First-principles data

We ran r2SCAN shifted to the HSE06 gap on Cu₆IO₈Br (space group #225) and found that its onset of direct absorption at 10 per μm is 3.47 eV, its direct absorption at 589 nm is 0.00 per μm and its efficiency of an ideal solar cell 0.5 μm thick by direct absorption is 5.2 %.
When KMgBO₃ (space group #198) is calculated with r2SCAN shifted to the HSE06 gap, the onset of direct absorption at 10 per μm is 7.65 eV, the direct absorption at 589 nm is 0.00 per μm and the efficiency of an ideal solar cell 0.5 μm thick by direct absorption is 0.0 %.
We ran r2SCAN+U shifted to the HSE06 gap on Mg₆CrO₈ (space group #225) and found that its onset of direct absorption at 10 per μm is 3.14 eV, its direct absorption at 589 nm is 0.00 per μm and its efficiency of an ideal solar cell 0.5 μm thick by direct absorption is 4.5 %.
We ran r2SCAN shifted to the HSE06 gap on Na₃AlP₃O₉N (space group #198) and found that its onset of direct absorption at 10 per μm is 8.84 eV, its direct absorption at 589 nm is 0.00 per μm and its efficiency of an ideal solar cell 0.5 μm thick by direct absorption is 0.0 %.